DFT results

orthorhombic NaBF4
functional: r2SCAN
distance to the convex hull: 0.0 meV per atom
cohesive energy of the solid: 4.98 eV/atom
theoretical density: 2.62 g cm⁻³
expt.: density = 2.511 g/cm³ (ferruccite, calculated from X-ray cell)

Cu2CoF6 [P-1]
functional: r2SCAN+U
distance to the convex hull: 87 meV per atom
theoretical density: 4.75 g cm⁻³

Pb3SnBr8 [R-3m]
functional: r2SCAN+rVV10
distance to the convex hull: 43 meV per atom
cohesive energy of the solid: 3.01 eV/atom
theoretical density: 5.48 g cm⁻³
spin-orbit-corrected formation energy per atom: -0.882 eV/atom

NH4AuWSe4 [I-4]
functional: r2SCAN+rVV10
distance to the convex hull: 45 meV per atom
cohesive energy of the solid: 3.69 eV/atom
theoretical density: 6.01 g cm⁻³
spin-orbit-corrected formation energy per atom: -0.313 eV/atom